Crystal & Space group & Theory & Result \\
\hline
trigonal Ba2 I1 N1 & P$\bar{3}$m1 & r2SCAN+rVV10 & unit cell volume (Z = 1) 122.5 Å³ \\
CH2Br2 & C2/c & rVV10 & unit cell volume 710.9 Å³; number of atoms in the cell 40 \\
monoclinic Se5 Te1 & C2 & r2SCAN+rVV10 & unit cell volume 334.9 Å³; number of formula units Z 2 \\
tetragonal Br2 Cs2 I2 Mg1 & I4/mmm & vdW-DF-C09 & unit cell volume 543.1 Å³; number of formula units Z 2 \\
tetragonal Nb1 Ni1 Si2 & I$\bar{4}$m2 & PBE & unit cell volume 108.9 Å³; number of formula units Z 2; volume per atom 13.61 Å³ \\
hexagonal Pd2 Se1 Te1 & P$\bar{6}$m2 & PET-OMAD-S (machine-learned potential) & unit cell volume 78.17 Å³; number of formula units Z 1 \\
tetragonal La4 N4 O1 Sr1 & I4/m & HSE06 & unit cell volume (Z = 2) 366.2 Å³; volume per atom 18.31 Å³ \\
hexagonal S2 Si1 & P6$_{3}$mc & r2SCAN+rVV10 & unit cell volume 109.8 Å³; number of atoms in the cell 6 \\
tetragonal Ba4 O10 Zr3 & I4/mmm & MACE-MPA-0 (machine-learned potential) & unit cell volume (Z = 2) 555.2 Å³ \\
BeSO4 & I-4 & revPBE & unit cell volume 154.0 Å³; number of atoms in the cell 12 \\
tetragonal Ge2 Nd1 Rh2 & I4/mmm & r²SCAN & unit cell volume 180.7 Å³; number of atoms in the cell 10; volume per atom 18.07 Å³ \\
rhombohedral Ba2 O32 Ta15 & R$\bar{3}$ & r²SCAN & unit cell volume (hexagonal axes, 147 atoms) 1876 Å³ \\
hexagonal Au3 Sr2 Zn6 & P$\bar{6}$2m & r²SCAN & unit cell volume (11 atoms) 226.2 Å³; volume per atom 20.56 Å³ \\
monoclinic As4 Ni3 Ti2 & P2$_{1}$/m & r2SCAN+rVV10 & unit cell volume (Z = 2) 263.9 Å³; volume per atom 14.66 Å³ \\
hexagonal B1 Ir1 Mg1 & P6$_{2}$22 & r²SCAN & unit cell volume 227.2 Å³; number of atoms in the cell 18 \\
hexagonal Br9 K3 Mo2 & P6$_{3}$/m & r2SCAN+U+rVV10 & unit cell volume (28 atoms) 876.1 Å³ \\